DFT results

r2SCAN gives Eu2AlTiO6 (P21/c, No. 14) a total magnetic moment of 13.0 μB/formula unit.

LDA predicts that Co3Ag2Ni3 (P3m1, No. 156) (remark: another spin order may be lower) has a net magnetic moment of 6.60 μB per formula unit.

optPBE-vdW gives Fe5Co2Ni5 (C2/m, No. 12) (remark: another spin order may be lower) a magnetic moment per formula unit of 18.98 μB.

r2SCAN gives CrNb2CN2 (Imm2) (remark: another spin order may be lower) a total magnetic moment per formula unit of 2.13 μB.

PBEsol+SOC gives Ta3MnFe2 (P4/mmm, No. 123) (remark: doubtful) a net magnetic moment of 1.74 μB per formula unit.

r2SCAN predicts that Tl2ReO5 (P3) has a total magnetic moment of 0.00 μB per formula unit.

r2SCAN+rVV10 gives K2Zn3(SeO3)4 (C2/c, No. 15) a total magnetic moment per formula unit of 0.00 μB.

r2SCAN gives TiVPtZn (F-43m, No. 216) a magnetic moment of 3.0 μB per formula unit.

r2SCAN predicts that Mn5Fe (Cmmm) has a total magnetic moment of 0.00 μB/formula unit.

r2SCAN gives Zn24V15O60(AsO4) (Cm, No. 8) a total magnetic moment of 0.00 μB per formula unit.

PBEsol gives PuSi3 (Pm-3m, No. 221) (remark: not the ground state) a total magnetic moment of 4.30 μB per formula unit.

r2SCAN gives Sr2YAlO5 (P42/mnm, No. 136) a magnetic moment per formula unit of 0.00 μB.

r2SCAN predicts that Sc5MgOs4 (R-3m, No. 166) has a net magnetic moment of 0.00 μB per formula unit.

LAK predicts that LuScNiO4 (I4mm, No. 107) (remark: another spin order may be lower) has a total spin moment of 1.86 μB/formula unit.

PBE gives FePt (R-3m, No. 166) a magnetic moment per formula unit of 3.16 μB.

r2SCAN predicts that BaLaFe2O6 (P4/mmm) (remark: other calculations of this phase find no net moment) has a net magnetic moment of 8.52 μB per formula unit.

HSE06 gives InP8N14 (Pmm2, No. 25) a net moment of 0.00 μB/formula unit.

r2SCAN+rVV10 gives GeTe3 (P1) a net magnetic moment of 0.00 μB per formula unit.

r2SCAN predicts that BaSrTiGeO6 (F-43m) has a magnetic moment of 0.00 μB per formula unit.

r2SCAN gives Fe3Pt (P4/mmm) a net moment of 9.29 μB/formula unit.

r2SCAN+rVV10 predicts that AgGaTe2 (P-4m2, No. 115) has a total magnetic moment of 0.00 μB/formula unit.

r2SCAN gives Li2Mn3Al3B16 (P6/mmm, No. 191) a total magnetic moment of 0.00 μB per formula unit.

r2SCAN gives Zn4GaAsS4 (I-4, No. 82) a magnetic moment of 0.00 μB per formula unit.

r2SCAN predicts that Tb4RuGa12 (Im-3m, No. 229) (remark: 4f moments left out) has a total magnetic moment per formula unit of 0.00 μB.

PBEsol predicts that RbCuVN2 (P-4m2, No. 115) (remark: another spin order may be lower) has a net magnetic moment of 0.88 μB/formula unit.

r2SCAN predicts that Ni2Pt3 (P4132, No. 213) has a magnetic moment of 2.86 μB per formula unit.

r2SCAN gives BaHg(CO3)2 (P21/c, No. 14) a magnetic moment of 0.00 μB per formula unit.

PBE+U gives BaCaV2O6 (Cmcm, No. 63) a magnetic moment per formula unit of 0.00 μB.

r2SCAN gives TiGeO4 (Cmmm, No. 65) a magnetic moment per formula unit of 0.00 μB.

r2SCAN+U predicts that K2MnSn3O8 (R3m) has a net moment of 0.00 μB/formula unit.

r2SCAN gives Pt3Co3Al2 (Pmmm) (remark: another spin order may be lower) a net moment m per formula unit of 5.18 μB.

r2SCAN gives Cs2AlF6 (Fm-3m, No. 225) a total spin moment of 1.00 μB per formula unit.